Calculated properties

With r2SCAN+rVV10, we obtain for rhombohedral Gd2(C3H2O6)3·6H2O (R32) a mean electron effective mass of 17.00 m_e.
Calculations on a 2D form of orthorhombic H3 Na1 O2 (Pbca) (2L) with r2SCAN+D3(BJ) (remark: doubtful: two programs disagree under rVV10) yield a mean electron effective mass of 0.64 m_e.
With r2SCAN+rVV10, we obtain for triclinic C10H10N4O2 (P-1) a mean electron effective mass of 11.00 m_e.
With r2SCAN+rVV10, we obtain for tetragonal Cs4 S4 Ti1 (P4_2/nmc) a mean electron effective mass of 9.50 m_e.
With TASK, we obtain for cubic Ca3 Mg1 Se4 (Pm-3m) a mean electron effective mass of 0.27 m_e.
With DFT-HSE06, we obtain for NaLiV2Se3S (C2/m) a mean electron effective mass of 0.57 m_e.
Calculations on tetragonal Cd1 Ge1 S4 Tl2 (I-42m) with DFT-HSE06 yield a mean electron effective mass of 0.40 m_e.
With r2SCAN+rVV10, we obtain for monoclinic Na4 Pb1 Si2 Te6 (C2) a mean electron effective mass of 0.48 m_e.
Calculations on tetragonal Br2 F4 Na1 Sb1 (P4_2/m) with DFT-r2SCAN yield a mean electron effective mass of 0.83 m_e.
Calculations on monoclinic Pu1 Te6 Tl3 U2 (C2/m) with r2SCAN+rVV10 yield a mean electron effective mass of 2.60 m_e.
Calculations on Li2Nb2Se3S (P3m1) with DFT (LDA) yield a mean electron effective mass of 0.51 m_e.
With DFT-HSE06, we obtain for AlBNP (C2/m) (at 5 GPa) a mean electron effective mass of 0.52 m_e.
With r2SCAN+rVV10, we obtain for C5H4OS3 (P21/c) a mean electron effective mass of 6.80 m_e.
Calculations on C11H24BrNO2 (P-1) with r2SCAN+rVV10 yield a mean electron effective mass of 10.00 m_e.
With DFT-r2SCAN, we obtain for Au2CdGeS4 (Pmn21) a mean electron effective mass of 0.49 m_e.
With DFT-r2SCAN, we obtain for monoclinic Ir1 Na1 O8 S2 (C2/m) a mean electron effective mass of 1.90 m_e.